Simulation summary

crystal	space group	theory	result
FePdAl2	P4/mmm	r²SCAN + SOC	mL(Pd) with spins along the c direction 0.001 μ_B; Pd orbital moment for magnetization along the a axis 0.007 μ_B
Mn3Ni	Pmmn	r²SCAN	E_f -0.15 eV per atom